{"compound": "Mg2Pt5 (130)", "space_group": "Ibam", "method": "PET-MAD, on structures that it relaxed and DFT didn't", "remark": "on (130), O next to Mg and Pt, H to Pt", "co-adsorption energy of neighbouring H2O fragments from a machine-learning interatomic potential at its own optimised geometries [eV]": -1.17}